DFT results

With BLYP, we obtain for ε-Cu3Sn (#63) a unit cell volume (Z = 20) of 1278 Å³. With r²SCAN, we obtain for Ba2PdRuZn (#44) a volume of the unit cell (10 atoms) of 253.4 Å³. Calculations on AsBa8Bi3Se2 (#5) with HSEsol yield a unit cell volume (28 atoms) of 1067 Å³. Calculations on K2N2Si (#72) with r²SCAN yield a volume of the unit cell (Z = 4) of 329.0 Å³ and a volume per atom of 16.45 Å³. Calculations on Li6Sb3Y (#166) with r2SCAN+rVV10 yield a conventional cell volume (hexagonal axes, 30 atoms) of 587.1 Å³. With SevenNet-0 (machine-learned potential), we obtain for HfO6Pb2Sn (#25) a unit cell volume (Z = 1) of 144.1 Å³. Calculations on distrontium rhodate (#139) with GGA-PBE yield a cell volume V (Z = 2) of 197.5 Å³ and a volume per atom of 14.11 Å³. With r2SCAN+rVV10, we obtain for hafnium tritelluride (#11) a unit-cell volume (8 atoms) of 232.9 Å³ and a volume per atom of 29.11 Å³. With r2SCAN+rVV10, we obtain for Ca3NP (#167) a unit-cell volume (hexagonal axes) of 618.0 Å³, a number of atoms in the cell of 30 and a volume per atom of 20.60 Å³. With r²SCAN, we obtain for AlGe (#8) a cell volume V (8 atoms) of 166.6 Å³. Calculations on Ca2Cu9Y (#166) with r²SCAN yield a unit cell volume (hexagonal axes, Z = 3) of 564.1 Å³ and a volume per atom of 15.67 Å³. With GGA-PBEsol, we obtain for MgS5Zn4 (#44) a volume of the unit cell of 396.9 Å³, a number of atoms in the cell of 20 and a volume per atom of 19.85 Å³. With optB88-vdW, we obtain for S4Sn3Te2 (#12) a unit cell volume of 495.2 Å³ and a number of formula units Z of 2. With GGA-PBEsol, we obtain for Co2Pd4Ni3 (C2/m) a unit-cell volume of 224.0 Å³, a number of formula units Z of 2 and a volume per atom of 12.45 Å³. Calculations on HfInTiZn (#99) with HSE yield a conventional cell volume (4 atoms) of 74.08 Å³. Calculations on AlS4Zr2 (#227) with r²SCAN yield a volume of the conventional unit cell of 1136 Å³ and a number of formula units Z of 8. With LC-ωPBE, we obtain for AgI6Na (#2) (remark: doubtful: it relaxed to a cell whose proportions differ from the given one's by over 8%) a unit cell volume of 386.0 Å³, a number of atoms in the cell of 8 and a volume per atom of 48.26 Å³. Calculations on BGaN3Sc (#8) with MACE-MPA-0 (machine-learned potential) yield a cell volume (Z = 2) of 123.3 Å³. With r2SCAN+rVV10, we obtain for BiGaMn2Te4Zn2 (#44) a cell volume (20 atoms) of 598.4 Å³ and a volume per atom of 29.92 Å³. Calculations on GaMgPd2Sr (#119) with HSE yield a cell volume (Z = 2) of 212.4 Å³. With DFT-LDA, we obtain for AlN2P (#12) a unit cell volume (16 atoms) of 192.4 Å³. Calculations on HfO7Ta2 (#46) with r2SCAN+rVV10 yield a volume of the conventional unit cell of 484.8 Å³, a number of atoms in the cell of 40 and a volume per atom of 12.12 Å³. With r2SCAN+rVV10, we obtain for AlCaNi2O6 (#5) a cell volume V (20 atoms) of 223.4 Å³. With SevenNet-0 (machine-learned potential), we obtain for Co2NiSi3Ti3 (#38) a unit cell volume (18 atoms) of 234.5 Å³. With r2SCAN+rVV10, we obtain for BrI2Lu (#2) a volume of the unit cell of 306.1 Å³ and a number of atoms in the cell of 8. With r²SCAN, we obtain for Rb4ThO4 (C2/m) a volume of the unit cell of 414.0 Å³, a number of formula units Z of 2 and a volume per atom of 23.00 Å³. With PET-OMat-S (machine-learned potential), we obtain for CuLaPdSn2 (#11) a cell volume of 225.5 Å³ and a number of formula units Z of 2. Calculations on Ba3LuO12V4 (#166) with PBE+U yield a unit-cell volume (hexagonal axes) of 745.2 Å³ and a number of formula units Z of 3. Calculations on Be2SeTe (#122) with HSE yield a volume of the conventional unit cell of 313.0 Å³ and a number of formula units Z of 4. Calculations on O9Sn2Sr3Zr (#123) with GGA-PBE yield a volume of the conventional unit cell of 214.8 Å³ and a number of atoms in the cell of 15. With HSE, we obtain for Ga3InLa4O12 (#2) a volume of the unit cell (20 atoms) of 247.8 Å³ and a volume per atom of 12.39 Å³. With r2SCAN+rVV10, we obtain for S3Cl2 (C2/c) a unit-cell volume (20 atoms) of 521.8 Å³ and a volume per atom of 26.09 Å³.